a film of MgF2(100) (P4_2/mnm) on ZnSe(100) (F-43m) was studied in r2SCAN+rVV10 with HSE06 band edges, where its valence-band edge of MgF2 above that of ZnSe equals -6.20 eV and its conduction-band edge of MgF2 above that of ZnSe equals 1.09 eV.
a film of CuCrO2(1-102) (R-3m) on Si(100) (Fd-3m) was studied in r2SCAN+rVV10 with HSE06 band edges, where its valence-band edge of CuCrO2 above that of Si equals -1.31 eV and its conduction-band edge of CuCrO2 above that of Si equals 0.838 eV.